BaNbO(IO$_3$)$_5$ (space group Cc); r2SCAN+rVV10; net magnetic moment 0.00 μB per formula unit
Na$_2$SrU$_2$O$_7$ (space group I4/mmm); r2SCAN+U; net magnetic moment 0.00 μB per formula unit